{"formula": "Hf₃Ti₄N₇", "sg": "R3m", "xc": "HSE06", "DOS near E_F (about ±0.4 eV) [states/eV per atom]": 0.312}